Calculated properties

We ran r2SCAN on Hf3TcAl2 (P-3m1) and found that its magnetic moment is 0.00 μB per formula unit.
We ran r²SCAN+U on BiCoRhO6 (P312) and found that its net magnetic moment is 1.37 μB per formula unit.